Calculations on VTaN2 (Imm2) (lattice fixed to that of VWN2) with r²SCAN (remark: doubtful) yield a density of states within about 0.2 eV of the Fermi energy of 0.064 states/eV per atom.
With r²SCAN, we obtain for NiAgCu2 (I4/mmm) (remark: doubtful) a density of states within about 0.2 eV of the Fermi energy of 0.414 states/eV per atom.
With PBEsol, we obtain for TiVB2 (P4/mmm) a density of states within about 0.2 eV of the Fermi energy of 0.380 states/eV per atom, a mean Fermi speed of 5.873 10⁵ m/s, a shear modulus (VRH average) of 122.1 GPa, a Young's modulus E in the Hill approximation of 307.8 GPa, a C11 of 363.8 GPa and a C12 of 207.2 GPa.
With PBEsol, we obtain for D022 TaGa3 a density of states within about 0.2 eV of the Fermi energy of 0.194 states/eV per atom, a mean Fermi speed of 3.755 10⁵ m/s, a direction-averaged ρλ of 38.21 10⁻¹⁶ Ω m², a product of resistivity and electron mean free path in the ab plane of 42.70 10⁻¹⁶ Ω m² and a ρλ product along [001] of 31.57 10⁻¹⁶ Ω m².
With LDA, we obtain for tin monoarsenide (SnAs) (I4mm) (lattice fixed to that of SnP) a density of states within about 0.2 eV of the Fermi energy of 0.217 states/eV per atom and a mean Fermi speed of 15.49 10⁵ m/s.
Calculations on a (10-11) slab of PtTe (R-3m) (13.5 Å thin film) with PBEsol yield a density of states within about 0.2 eV of the Fermi energy of 0.543 states/eV per atom.
With PBE, we obtain for HfTiSi2 (P4/mmm) a density of states within about 0.2 eV of the Fermi energy of 0.273 states/eV per atom and a mean Fermi speed of 3.279 10⁵ m/s.
Calculations on Nb3ZrN4 (P-6m2) with PBEsol yield a density of states within about 0.2 eV of the Fermi energy of 0.216 states/eV per atom, a shear modulus (VRH average) of 197.7 GPa, a Young's modulus E in the Hill approximation of 491.7 GPa, a C11 of 591.0 GPa, a C12 of 195.2 GPa and a C13 of 163.9 GPa.
Calculations on C15 ZrZn2 (Fd-3m) (-3% uniaxial deformation along [001], cell otherwise fixed) with PBE yield a density of states within about 0.2 eV of the Fermi energy of 1.196 states/eV per atom.
With LDA (VWN), we obtain for LaZn (Pm-3m) a density of states within about 0.2 eV of the Fermi energy of 1.011 states/eV per atom and a mean Fermi speed of 4.424 10⁵ m/s.
Calculations on hexagonal palladium monotelluride (biaxially strained by -0.75% in the (0001) plane) with RPBE+SOC yield a density of states within about 0.2 eV of the Fermi energy of 0.502 states/eV per atom and a mean Fermi speed of 5.481 10⁵ m/s.
With PBEsol, we obtain for CdIn2 (Fm-3m) a density of states within about 0.2 eV of the Fermi energy of 0.381 states/eV per atom, a shear modulus (VRH average) of 6.16 GPa, a Young's modulus E in the Hill approximation of 17.63 GPa, a C11 of 50.02 GPa, a C12 of 38.98 GPa and a C44 of 6.63 GPa.
Calculations on FePd (R-3m) with LDA yield a density of states within about 0.2 eV of the Fermi energy of 0.853 states/eV per atom, a mean Fermi speed of 3.876 10⁵ m/s, a spin polarisation in the vicinity of the Fermi level of -68.21 % and a largest on-site spin moment of 2.822 Bohr magnetons. In the lab, FePd (CuAu (L1_0) type, ordered, P4/mmm) shows an ordered moment of 2.9 μB (for Fe, extrapolated to 0 K, neutron diffraction and magnetization).
Calculations on WMo3 (P4/mmm) with LAK (remark: doubtful) yield a density of states within about 0.2 eV of the Fermi energy of 0.418 states/eV per atom.
With r²SCAN, we obtain for lanthanum hexaboride (LaB6) (Pm-3m) a density of states within about 0.2 eV of the Fermi energy of 0.125 states/eV per atom.
With PBEsol, we obtain for WAlN2 (P3m1) a density of states within about 0.2 eV of the Fermi energy of 0.661 states/eV per atom, a mean Fermi speed of 2.471 10⁵ m/s, a shear modulus (VRH average) of 103.2 GPa, a Young's modulus E in the Hill approximation of 272.4 GPa, a C11 of 388.0 GPa and a C12 of 159.4 GPa.